First-principles data

| formula | symmetry | measured | functional | result |
|---|---|---|---|---|
| La4OTe4 | P-43m | - | r²SCAN+rVV10 | density ρ 6.55 g/cm³; signed distance to the hull of all other phases (positive above) 61 meV per atom; cohesive energy Ec 5.52 eV per atom; N(EF) 0.41 per eV per atom |
| rhombohedral CuAg₇I₅Br₃ | R3m | - | r²SCAN+rVV10 | density ρ 5.55 g/cm³; signed distance to the hull of all other phases (positive above) 44 meV per atom; cohesive energy Ec 2.65 eV per atom |
| tetragonal AlW₂Nb | P4₂/mmc | - | PBEsol | density ρ 12.88 g/cm³; N(EF) 0.42 per eV per atom |
| rhombohedral Mo₂W₂N₃ | R3m | - | PBEsol | density ρ 13.27 g/cm³; N(EF) 0.46 per eV per atom |
| rhombohedral CsIO₃ | R3m | CsIO3 (phase not stated): density = 4.85 g/cm³ (298 K) | r²SCAN | density ρ 4.96 g/cm³; signed distance to the hull of all other phases (positive above) -84 meV per atom; cohesive energy Ec 3.11 eV per atom |
| LaGeTe | Pnma | - | PBE | density ρ 6.33 g/cm³; signed distance to the hull of all other phases (positive above) 107 meV per atom; cohesive energy Ec 4.48 eV per atom; N(EF) 0.32 per eV per atom |
| orthorhombic Mn₂NaF₆ | Cmmm | - | r²SCAN+U | density ρ 3.54 g/cm³; signed distance to the hull of all other phases (positive above) 15 meV per atom |
| monoclinic MoCrF₆ | P2₁/c | - | r²SCAN+U | density ρ 4.25 g/cm³; signed distance to the hull of all other phases (positive above) 15 meV per atom |
| tetragonal Ru₄FeSi₃ | I4₁/amd | - | r²SCAN+rVV10 | density ρ 9.12 g/cm³; cohesive energy Ec 6.34 eV per atom; N(EF) 0.21 per eV per atom |
| Ti₂CSn MAX phase | - | density = 6.36 g/cm³, a = 3.163, c = 13.679 Å (211 MAX phase) | PBEsol | density ρ 6.462 g/cm³; mean nearest-neighbour distance 2.325 Å; unit cell dimension a 3.139 Å; cell parameter along the c axis 13.64 Å; average nearest-neighbor distance at the 12-coordinate Sn site 3.036 Å |
| K2Be2O3 | I213 | - | r²SCAN+rVV10 | density ρ 2.29 g/cm³; signed distance to the hull of all other phases (positive above) 95 meV per atom; cohesive energy Ec 4.85 eV per atom |
| orthorhombic NaC₁₀ | Cmmm | - | r²SCAN+rVV10 | density ρ 2.02 g/cm³; cohesive energy Ec 7.09 eV per atom; N(EF) 0.186 per eV per atom |
| cubic SnNiMg₂ | F4̄3m | - | PBE | density ρ 5.25 g/cm³; signed distance to the hull of all other phases (positive above) 168 meV per atom; cohesive energy Ec 2.78 eV per atom; N(EF) 0.42 per eV per atom |
| NaTl2MoF6 | Fm-3m | density = 6.45 g/cm³ (elpasolite, powder) | r²SCAN | density ρ 6.70 g/cm³; cohesive energy Ec 4.09 eV per atom |
| orthorhombic FeKO₂ | Cmcm | - | r²SCAN+U | density ρ 3.55 g/cm³; signed distance to the hull of all other phases (positive above) 9 meV per atom |
| monoclinic FeRbCl₄ | P2₁ | - | r²SCAN+U+rVV10 | density ρ 2.73 g/cm³ |
| LaRhPb | P-62m | - | PBE | density ρ 10.18 g/cm³; signed distance to the hull of all other phases (positive above) -60 meV per atom; cohesive energy Ec 4.96 eV per atom; N(EF) 1.08 per eV per atom |
| cubic YLa₃As₄ | Pm3̄m | - | PBEsol | density ρ 6.103 g/cm³; mean nearest-neighbour distance 3.014 Å; unit cell dimension a 6.029 Å; mean nearest-neighbour (NN) distance of yttrium for a coordination number of 6 3.014 Å; mean nearest-neighbour (NN) distance of lanthanum for a coordination number of 6 3.014 Å |
| tetragonal PdBaSi₂ | P4/nmm | - | r²SCAN | density ρ 5.15 g/cm³; signed distance to the hull of all other phases (positive above) 296 meV per atom; cohesive energy Ec 4.21 eV per atom; N(EF) 0.67 per eV per atom |
| CuI7 | Cm | - | r²SCAN+rVV10 | density ρ 5.21 g/cm³; cohesive energy Ec 1.79 eV per atom |
| orthorhombic TiGeTeSe₂ | Pnma | - | r²SCAN+D4 | density ρ 5.25 g/cm³ |
| Li3SbS4 | R3c | - | PBEsol | density ρ 2.67 g/cm³ |
| Cs2Zn3S4 | Ibam | density = 4.22 g/cm³ (Cs2Mn3S4 type, directly measured density) | r²SCAN+rVV10 | density ρ 4.34 g/cm³; signed distance to the hull of all other phases (positive above) -40 meV per atom; cohesive energy Ec 3.29 eV per atom |
| monoclinic WFe₃Li₄O₈ | C2 | - | r²SCAN+U | density ρ 5.47 g/cm³; signed distance to the hull of all other phases (positive above) 58 meV per atom |
| rhombohedral InSbTe₃ | R3m | - | r²SCAN+rVV10 | density ρ 6.40 g/cm³; signed distance to the hull of all other phases (positive above) 12 meV per atom; cohesive energy Ec 2.85 eV per atom |
| AuVF7 | C2/m | - | r²SCAN+U | density ρ 5.22 g/cm³; signed distance to the hull of all other phases (positive above) 62 meV per atom |
| orthorhombic BaCsAs | Pnma | - | r²SCAN+rVV10 | density ρ 4.74 g/cm³; signed distance to the hull of all other phases (positive above) -65 meV per atom; cohesive energy Ec 3.04 eV per atom |
| tetragonal Tl₈RhGd₂ | P4/mmm | - | r²SCAN | density ρ 12.09 g/cm³; signed distance to the hull of all other phases (positive above) 27 meV per atom; cohesive energy Ec 2.99 eV per atom; N(EF) 0.45 per eV per atom |
| USiS | P4/nmm | density = 8.42 g/cm³ (tetragonal, calculated from X-ray cell) | r²SCAN | density ρ 8.14 g/cm³; signed distance to the hull of all other phases (positive above) 52 meV per atom; cohesive energy Ec 5.52 eV per atom; N(EF) 1.02 per eV per atom |
| ScRhAs | F-43m | - | r²SCAN | density ρ 6.73 g/cm³; cohesive energy Ec 5.14 eV per atom; N(EF) 0.84 per eV per atom |
| hexagonal Os₇Si | P6̄m2 | - | r²SCAN | density ρ 20.34 g/cm³; cohesive energy Ec 7.53 eV per atom; N(EF) 1.024 per eV per atom |
| hexagonal ScCsI₃ | P6₃/mmc | - | r²SCAN+rVV10 | density ρ 4.66 g/cm³; signed distance to the hull of all other phases (positive above) -13 meV per atom |